Calculated properties

Formula; Space group; Method; Result
tetragonal CdF₂; P4₂/mnm, no. 136; PET-MAD-S 1.6+D3(BJ) (machine-learned potential); "unit cell volume 90.59 Å³; number of formula units Z 2; volume per atom 15.10 Å³"
Ir; -; r²SCAN; conventional cell volume (4 atoms) 57.17 Å³